compound	symmetry	theory	γ$_{surf}$ [J m⁻²]
SmIrSb(100)	Pnma, No. 62	r²SCAN+rVV10	1.42
ZnSnBi$_2$(101)	I-42d, No. 122	r²SCAN+rVV10	0.56